Computed values

We ran r2SCAN on Pd3Ga2 in I4/mmm and found that its Im ε_inter at ħω = 3 eV is 7.6 and its Im ε_inter at ħω = 5 eV is 6.1.